| Compound | Space group | Case | Functional | E_form (EF at midgap) [eV] |
|---|---|---|---|---|
| Sm2Ti2O5S2 | I4/mmm, No. 139 | zirconium at the samarium position, in the growth regime where the defect forms most readily | r2SCAN with HSE06 band edges | -0.35 |